Within DFT-r2SCAN, rhombohedral GaZn3B6PO12 (space group R3m) is found to have a k²_max (thickness-shear mode) of 0.3 %, a maximum effective transverse piezoelectric coefficient e31,f of 0.17 C m⁻² and a maximum piezoelectric energy-harvesting figure of merit (FOM) of 0.4 GPa.

GaSbO4 (space group I41md) was studied in DFT-r2SCAN, where its k²_max (thickness-shear mode) equals 0.0 %, its maximum effective transverse piezoelectric coefficient e31,f equals 0.04 C m⁻² and its maximum piezoelectric energy-harvesting figure of merit (FOM) equals 0.02 GPa.

Within DFT-r2SCAN, Y2AgCuO4 (space group P-6m2) is found to have a k²_max (thickness-shear mode) of 0.0 %, a maximum effective transverse piezoelectric coefficient e31,f of 0.03 C m⁻² and a maximum piezoelectric energy-harvesting figure of merit (FOM) of 0.01 GPa.

Within r2SCAN+rVV10 and r2SCAN, triclinic AlGaMgTeSe3 (space group P1) is found to have a k²_max (thickness-shear mode) of 1.6 %, a maximum effective transverse piezoelectric coefficient e31,f of 0.22 C m⁻² and a maximum piezoelectric energy-harvesting figure of merit (FOM) of 0.63 GPa.

Within r2SCAN+rVV10 and r2SCAN, Bi4Te5S (space group Cm) is found to have a k²_max (thickness-shear mode) of 1.4 %, a maximum effective transverse piezoelectric coefficient e31,f of 0.58 C m⁻² and a maximum piezoelectric energy-harvesting figure of merit (FOM) of 0.3 GPa.

HgZnTe2 (space group Pmn21) was studied in r2SCAN+rVV10 and r2SCAN, where its k²_max (thickness-shear mode) equals 0.2 %, its maximum effective transverse piezoelectric coefficient e31,f equals 0.11 C m⁻² and its maximum piezoelectric energy-harvesting figure of merit (FOM) equals 0.1 GPa.

Within DFT-r2SCAN, CuAu-ordered AlGaAs2 is found to have a k²_max (thickness-shear mode) of 0.4 %, a maximum effective transverse piezoelectric coefficient e31,f of 0.15 C m⁻² and a maximum piezoelectric energy-harvesting figure of merit (FOM) of 0.2 GPa.

Within DFT-r2SCAN, orthorhombic Al4CaBaO8 (space group Imm2) is found to have a k²_max (thickness-shear mode) of 6.1 %, a maximum effective transverse piezoelectric coefficient e31,f of 0.63 C m⁻² and a maximum piezoelectric energy-harvesting figure of merit (FOM) of 4.1 GPa.

Within r2SCAN+rVV10 and r2SCAN, orthorhombic In5As3S3 (space group Pmm2) is found to have a k²_max (thickness-shear mode) of 5.2 %, a maximum effective transverse piezoelectric coefficient e31,f of 0.30 C m⁻² and a maximum piezoelectric energy-harvesting figure of merit (FOM) of 0.9 GPa.

Within r2SCAN+rVV10 and r2SCAN, ZnInGaTe3S (space group P1) is found to have a k²_max (thickness-shear mode) of 0.8 %, a maximum effective transverse piezoelectric coefficient e31,f of 0.17 C m⁻² and a maximum piezoelectric energy-harvesting figure of merit (FOM) of 0.27 GPa.

orthorhombic NbO5P (space group Pna2_1) was studied in DFT-r2SCAN, where its k²_max (thickness-shear mode) equals 0.2 %, its maximum effective transverse piezoelectric coefficient e31,f equals 0.42 C m⁻² and its maximum piezoelectric energy-harvesting figure of merit (FOM) equals 0.36 GPa.

Within DFT-r2SCAN, tetragonal Zn2GeSiAs4 (space group I-4) is found to have a k²_max (thickness-shear mode) of 0.2 %, a maximum effective transverse piezoelectric coefficient e31,f of 0.16 C m⁻² and a maximum piezoelectric energy-harvesting figure of merit (FOM) of 0.2 GPa.

Within r2SCAN+rVV10 and r2SCAN, chalcopyrite SnCdP2 (space group I-42d) is found to have a k²_max (thickness-shear mode) of 0.3 %, a maximum effective transverse piezoelectric coefficient e31,f of 0.13 C m⁻² and a maximum piezoelectric energy-harvesting figure of merit (FOM) of 0.1 GPa.

hexagonal Gd3WO9B (space group P6_3) was studied in r2SCAN and HSE06, where its k²_max (thickness-shear mode) equals 4.2 %, its maximum effective transverse piezoelectric coefficient e31,f equals 0.60 C m⁻² and its maximum piezoelectric energy-harvesting figure of merit (FOM) equals 2.6 GPa.

tetragonal VCrAsO6 (space group P4_2nm) was studied in r2SCAN+U and HSE06, where its k²_max (thickness-shear mode) equals 0.8 %, its maximum effective transverse piezoelectric coefficient e31,f equals 0.65 C m⁻² and its maximum piezoelectric energy-harvesting figure of merit (FOM) equals 2.3 GPa.

Zn2(BO3)(OH) (space group P21) was studied in DFT-r2SCAN, where its k²_max (thickness-shear mode) equals 3.4 %, its maximum effective transverse piezoelectric coefficient e31,f equals 0.48 C m⁻² and its maximum piezoelectric energy-harvesting figure of merit (FOM) equals 4.6 GPa.